DFT (PBEsol) run on Sc5FeTe6 (P-31m) (remark: another spin order may be lower) finished: total spin moment = 2.71 μB/formula unit
r2SCAN meta-GGA run on MgAl3SnN5 (C222_1) finished: total spin moment = 0.00 μB/formula unit